At the r²SCAN level, orthorhombic Pt3 Rh2 V3 (space group Immm) shows a N(E_F) with SOC of 0.66 per eV per atom and an E_coh (SOC) of 5.52 eV/atom.

According to r²SCAN, hexagonal Ba3 N3 Os1 (space group P6₃/m) has a minimum osmium–nitrogen bond distance d_min of 1.85 angstrom and a minimum barium–nitrogen bond distance d_min of 2.87 angstrom.

According to HSE, tetragonal Cu1 F6 Rb2 Sr1 (space group I4/mmm) has a computed direct band gap of 4.59 eV.

At the r²SCAN shifted to the HSE06 gap level, sodalite-type Ca₄Al₆O₁₂S (space group I4̄3m) shows a long-wavelength index of refraction of 1.63, a clamped-ion dielectric permittivity ε(∞) of 2.66, a RI at 589 nm of 1.65, an Abbe number V_d of 39, an absorption threshold for vertical transitions at α = 1 μm⁻¹ of 4.99 eV and a computed absorption onset energy minus bandgap of 0.04 eV.